Compound; Space group; Case; Theory; Remark; Result
BaAu₂Si₂; I4/mmm; -; DFT (r2SCAN); -; states at Fermi level with spin-orbit coupling 0.37 per eV per atom
chalcopyrite AgGaSe₂; I-42d; -; r2SCAN+SOC; The undoped crystal's own electrons and holes change the coefficient by 10 μV/K or more up to 10¹⁸ per cm³ at 900 K, and the second set's often at heavier doping and lower temperature too. Those values hang on the gap, and on giving electrons and holes the same relaxation time. r2SCAN usually makes a gap too narrow. HSE06 gives these bands a gap of 1.41 eV; "undoped Seebeck coefficient with scattering by density of states (600 K) -702 μV/K; undoped Seebeck coefficient with scattering by density of states (900 K) -456 μV/K"
Sn4Se3Te; R-3m; -0.75% biaxial strain in the (0001) plane; optB88-vdW; -; computed band gap 0.00 eV
Y8InSn5; I-4; -; DFT (r2SCAN); -; "field gradient Vzz (In) 2.75 ×10²¹ V/m²; field gradient's asymmetry (In) 0.00; quadrupole coupling size (In) 51.4 MHz; highest NQR line (In) 8.56 MHz"
CoMoTeO₆; P2₁2₁2; -; r2SCAN+U+rVV10; -; bulk modulus 71 GPa
In₇AlAs₈; F-43m; As-on-In antisite defect, site at 0 0 0, multiplicity 4, Wyckoff letter a; r2SCAN+rVV10 with HSE06 band edges; further charges may be stable; "transition level above valence band (+1/0) 0.61 eV; transition level below conduction band (+1/0) 0.09 eV"
Ti₆SiAs; Pm-3; -; BLYP; -; computed band gap 0.00 eV
La2Te4O11; C2/c; -; DFT (r2SCAN); -; "nearest neighbours (Te–O) 1.84 Å; nearest neighbours (La–O) 2.41 Å"